HSE06 defect energies in mass action gives WSe2, doped with 10^19.4 cm⁻³ Ta, grown at 1100 °C with anion share 0.6 a log10 of the hole concentration in cm⁻³ of 18.45 and a thermodynamic supersaturation of -1.00 eV.
HSE (25% exact exchange, 33% in cubic BN) defect energies in mass action predicts that BP grown in a hydrogen ambient (10^−3 bar, 1100 °C, anion share 0.35) with Be at a doping level of 10^18 cm⁻³ and given a post-growth anneal at 575 °C has a log10 of the hole concentration in cm⁻³ of 17.77 and a thermodynamic supersaturation of -0.508 eV.